crystal; space group; functional; calculated band gap [eV]
Cd₁₇Ba₂; No. 166; r2SCAN meta-GGA; 0.00